First-principles data

Formula, Space group, Theory, Atomic volume [Å3/atom]
Ba3SrIr2O9, No. 164, r²SCAN, 16